DFT results

trigonal Sc2InN3 [P-3m1], uniaxially strained by -0.5% along [0001] by PET-OMat-S (machine-learned potential) → average volume per atom 12.0 A^3/atom
orthorhombic LiPt5Cu3 [Pmmm] by DFT-r2SCAN → average volume per atom 13.7 A^3/atom
monoclinic K2PuSnBr8 [P2/m] by r2SCAN+U → average volume per atom 37.8 A^3/atom
hexagonal La3Rh2In3 [P-62m] by DFT-r2SCAN → average volume per atom 25.7 A^3/atom